According to r2SCAN, NbFePt4 (No. 12) has an elastic constant C44 of 80.1 GPa, an elastic constant C55 of 100 GPa, an elastic constant C66 of 106 GPa, an elastic constant C15 of 25.3 GPa, an elastic constant C25 of -52.0 GPa and an elastic constant C35 of 10.9 GPa.
At the r²SCAN+U level, RbWO(P2O7) (No. 14) shows a μ_0M_s of 0.065 T.
At the r2SCAN level, Mg2Pd5Sb2 (P4/mmm) shows an imaginary dielectric function ε2 (interband only) at 0.5 eV of 37, an imaginary dielectric function ε2 (interband only) at 0.75 eV of 47, an imaginary dielectric function ε2 (interband only) at 1 eV of 59, an imaginary dielectric function ε2 (interband only) at 1.25 eV of 53, an imaginary dielectric function ε2 (interband only) at 1.5 eV of 33 and an imaginary dielectric function ε2 (interband only) at 2 eV of 16.
According to r2SCAN, the (100) surface of PrAsSe (P4/nmm) (ending in half a plane of PrAsSe over PrAsSe) has a γ_surf of 0.9 J m-2.
According to r2SCAN, Ca4YPt5 (No. 123) has a Fermi-level density of states of 0.21 per eV per atom.
According to LDA, beta-strontium cyanamide has an E_f of -1.0 eV/atom. In experiments on SrCN2 (phase not stated), the formation enthalpy is -72.5 kcal/mol, or -0.786 eV/atom (298 K).
According to r2SCAN, Zr2Se2S (No. 71) has a ħω_p (intraband, unscreened) of 4.55 eV, a minimum Drude plasma frequency over polarization directions of 3.42 eV, an energy of the lowest plasmon mode of 1.92 eV, an optical transparency window width ΔE above the plasmon of 0.00 eV, an opaque-surface solar absorptance α_sol of 53 % and a visible light transmission (VLT) through a 10 nm film of 53 %.
According to r²SCAN+rVV10 with HSE06 band edges, Fm-3m SrF2(110) on P-4m2 AlInP2(112) [zincblende (110)], fit 2 has a valence band offset Ev(SrF2) − Ev(AlInP2) of -5.45 eV and a conduction band offset Ec(SrF2) − Ec(AlInP2) of 1.43 eV.
According to r²SCAN+rVV10, CaLa2ZnN (No. 123) has a Fermi-level density of states of 0.79 per eV per atom.
At the HSE06 level, β-tin (uniaxial strain ∥ [100]: -3.6%, transverse dimensions constant) (remark: doubtful) shows an energy relative to the unstrained structure of 10.01 meV atom⁻¹.
According to HSE06, Pb4CdS4Se (No. 160) has a theoretical density of 7.398 g/cm^3, an average nearest-neighbour interatomic distance of 2.920 Å, a unit-cell edge length a of 4.178 Å, a c-axis lattice parameter of 51.16 Å and an average distance from the Cd site to its 6 nearest neighbors of 2.834 Å.
At the r2SCAN level, GdMgPt (P-62m) shows a resistivity × MFP, worst axis of 30.4 ×10⁻¹⁶ Ω m² and a transport spin polarisation of 22 %.